compound  space group  theory  remark  net moment per formula unit [μB]
titanium tin oxide (TiSnO₂)  P2₁/m, monoclinic  r2SCAN+U+rVV10  -  0.00
SiPCl  Pnnm, orthorhombic  r2SCAN+D4  -  0.00
sillenite ZnBi₁₂O₂₀  -  r2SCAN  -  1.56
GdBi15Te15Se16S  P1  r2SCAN+rVV10  the magnetic order is undecided  7.00